PET-OMat-S (machine-learned potential) gives PdTa [P4/nmm, no. 129] a conventional cell volume (4 atoms) of 66.69 Å³. r²SCAN+SOC gives In3SrZn [Fmm2, no. 42] a conventional cell volume (20 atoms) of 517.8 Å³. WC predicts that Cl4K2RbTl [P2/m, no. 10] has a conventional cell volume of 255.3 Å³ and a number of formula units Z of 1. PET-OMat-S (machine-learned potential) gives HfW2Sn [P21/m] a conventional cell volume of 151.6 Å³, a number of atoms in the cell of 8 and a volume per atom of 18.95 Å³.